{"compound": "ZrTiN", "space_group": "Cmmm", "method": "rSCAN", "remark": "doubtful: it includes the strain energy of another functional's geometry", "ΔH_mix relative to Zr2N (Pnnm) and Ti2N (Pnnm) [meV per atom]": 31.34}